Computed values

According to SCAN, marcasite-type ruthenium diantimonide (Pnnm, orthorhombic) has a unit cell volume of 127.1 Å³ and a number of formula units Z of 2.

According to r2SCAN, ZrTh6CeO16 (R-3m, rhombohedral) has a unit cell volume (hexagonal axes, 72 atoms) of 1012 Å³ and a volume per atom of 14.05 Å³.

According to revPBE, Ag3Pt (Cmmm, orthorhombic) has a cell volume V of 141.5 Å³ and a number of atoms in the cell of 8.

At the PBEsol level, Ag2CrGaO4 (C2/m) shows a cell volume (Z = 2) of 188.1 Å³.

According to rVV10, C11H15AuCl2N2O2 (P1) (remark: doubtful: the cell isn't fully relaxed) has a cell volume V (Z = 1) of 327.7 Å³.

According to SevenNet-0 (machine-learned potential), Ag3In (I4/mmm, tetragonal) has a volume of the conventional unit cell of 152.2 Å³ and a number of atoms in the cell of 8.

At the PBE level, Cd3Mg2ZnS4Se2 (P3m1) shows a unit cell volume of 303.3 Å³ and a number of atoms in the cell of 12.

At the r²SCAN+rVV10 level, Bi2Sr3O3Te3 (R3m, rhombohedral) shows a unit cell volume (hexagonal axes) of 881.4 Å³, a number of formula units Z of 3 and a volume per atom of 26.71 Å³.

At the PBE level, silicon(IV) oxide (C2/c, monoclinic) shows a unit cell volume of 373.8 Å³ and a number of atoms in the cell of 24.

According to r2SCAN, Ga3ZnMn4Ge4 (Amm2, orthorhombic) has a cell volume (24 atoms) of 381.4 Å³.

At the revTPSS level, NiBe (Pm-3m, cubic) shows a unit cell volume of 17.21 Å³, a number of atoms in the cell of 2 and a volume per atom of 8.604 Å³.

At the PBEsol level, beta-Ga2O3 (C2/m) shows a conventional cell volume (20 atoms) of 211.4 Å³.

According to SCAN+rVV10, NiIrTa (P63/mmc, hexagonal) has a unit cell volume of 81.25 Å³ and a number of formula units Z of 2.

According to r²SCAN+rVV10, Th3Pa2SiBi3 (P63/mcm, hexagonal) has a conventional cell volume (18 atoms) of 501.7 Å³.

At the LDA level, scacchite (manganous chloride) (remark: not the ground state) shows a cell volume V (hexagonal axes, 9 atoms) of 186.4 Å³ and a volume per atom of 20.72 Å³.

According to PET-MAD-S 1.6 (machine-learned potential), ScLi2CsBr6 (R-3, rhombohedral) has a unit cell volume (hexagonal axes, 30 atoms) of 1025 Å³.